r2SCAN predicts that Mg2IrTcO6 (P-1) has a formation energy per atom of -1.91 eV per atom.
r²SCAN+rVV10 gives triclinic Cl8 Pb1 Rb2 Rh1 (P1̄) a formation energy per atom of -1.42 eV per atom.
r2SCAN gives hexagonal F3 Ga2 O9 P3 (P6₃/m) a formation energy per atom of -2.45 eV per atom.
r²SCAN+rVV10 predicts that monoclinic Cl6 Cu1 Na1 Tl1 (C2) has a formation energy per atom of -1.15 eV per atom.
HSE06+D3 gives trigonal Mo1 S1 Se1 (P3̄m1) a formation energy per atom of -0.85 eV per atom.
vdW-DF3-opt2 predicts that cubic BaF₂ has a formation energy per atom of -4.06 eV per atom. Measurements on it find a formation enthalpy of -287 kcal/mol (fluorite type, 298 K).
r2SCAN gives Ba8CaB6N12 (Pm-3m) a formation energy per atom of -1.24 eV per atom.
PBEsol gives rhombohedral Rh1 W4 (R3̄m) a formation energy per atom of 0.17 eV per atom.